DFT results

[GGA-PBEsol] Fe6Mn3PdNi2 (space group No. 123) (remark: doubtful): cell volume V = 131.4 Å³, number of formula units Z = 1
[rigid-ion Morse (force field)] monoclinic zirconium oxide: cell volume V = 141.6 Å³, number of formula units Z = 4, volume per atom = 11.80 Å³
[HSE] La2TaNb3Ir4 (space group C222): cell volume V = 420.8 Å³, number of formula units Z = 2
[r²SCAN] Li2Mg2(SO4)3 (space group No. 60): cell volume V = 905.2 Å³, number of atoms in the cell = 76
[GGA-PBEsol] FeBiI (space group Pmn21): cell volume V (Z = 2) = 142.2 Å³
[GGA-PBE] Ca2YTaO6 (space group P21/c): cell volume V = 267.0 Å³, number of formula units Z = 2
[GGA-PBEsol] Sn4Ge2S3Te3 (space group No. 156): cell volume V = 305.0 Å³, number of atoms in the cell = 12, volume per atom = 25.42 Å³
[GGA-PBEsol] ilmenite potassium metaantimonate: cell volume V (hexagonal axes) = 463.7 Å³, number of formula units Z = 6, volume per atom = 15.46 Å³
[MACE-MPA-0 (machine-learned potential)] ordered YSi0.75Ge0.25 (space group No. 8): cell volume V = 353.2 Å³, number of atoms in the cell = 16
[GGA-PBEsol] Mo6RuCo (space group No. 200): cell volume V (8 atoms) = 116.4 Å³, volume per atom = 14.55 Å³
[r²SCAN] ScHf2N3 (space group No. 139): cell volume V = 137.8 Å³, number of formula units Z = 2, volume per atom = 11.48 Å³
[r2SCAN+rVV10] ZrSnSSe3 (space group No. 8): cell volume V = 307.5 Å³, number of atoms in the cell = 12
[r²SCAN] Ti2Si5C5Sn2 (space group No. 160): cell volume V (hexagonal axes, Z = 3) = 609.4 Å³
[GGA-PBE] Tm2Fe2CoPb5 (space group No. 72): cell volume V = 911.6 Å³, number of formula units Z = 4
[GGA-PBE] MgMn3F8 (space group No. 71): cell volume V (Z = 2) = 310.8 Å³
[GGA-PBEsol] TaNbC2 (space group No. 187): cell volume V = 45.32 Å³, number of formula units Z = 1, volume per atom = 11.33 Å³
[rev-vdW-DF2] Pt2Ga3 (space group P-3m1): cell volume V (Z = 1) = 83.85 Å³
[vdW-DF-cx] nitrate of soda (space group No. 155): cell volume V (hexagonal axes, Z = 3) = 196.9 Å³, volume per atom = 13.12 Å³
[GGA-PBEsol] CuAl (space group No. 59): cell volume V = 52.84 Å³, number of formula units Z = 2
[GGA-PBEsol] In3P2As (space group Imm2): cell volume V (Z = 2) = 315.4 Å³
[PET-OMat-S (machine-learned potential)] Cu2CdSnS2Se2 (space group Fmm2): cell volume V = 750.6 Å³, number of formula units Z = 4
[vdW-DF3-opt2] Sr2ScNbO6 (space group R-3): cell volume V (hexagonal axes) = 393.1 Å³, number of atoms in the cell = 30
[r²SCAN] cadmium germanium diphosphide (space group No. 115): cell volume V = 89.96 Å³, number of formula units Z = 1, volume per atom = 22.49 Å³
[HSE] SrMgZnN2 (space group I4mm): cell volume V = 161.9 Å³, number of atoms in the cell = 10
[r2SCAN+rVV10] MoBr3 (space group R-3c): cell volume V (hexagonal axes) = 626.4 Å³, number of atoms in the cell = 24, volume per atom = 26.10 Å³
[r2SCAN+rVV10] BaCdSb2 (space group P4/nmm): cell volume V = 254.0 Å³, number of formula units Z = 2, volume per atom = 31.75 Å³
[EAM (force field)] W2Ag (space group No. 164): cell volume V (3 atoms) = 50.92 Å³, volume per atom = 16.97 Å³
[r2SCAN+rVV10] Cs2TlSb3O6 (space group No. 5): cell volume V = 1075 Å³, number of formula units Z = 4
[r2SCAN+rVV10] Cs2UO4 (space group I4/mmm): cell volume V = 283.5 Å³, number of formula units Z = 2
[r2SCAN+U+rVV10] NaMnF4 (space group P2/c): cell volume V = 149.8 Å³, number of formula units Z = 2
[HSEsol] VW3 (space group No. 71): cell volume V (Z = 2) = 118.6 Å³
[r2SCAN+rVV10] Ge3Se4 (space group No. 19): cell volume V = 750.7 Å³, number of atoms in the cell = 28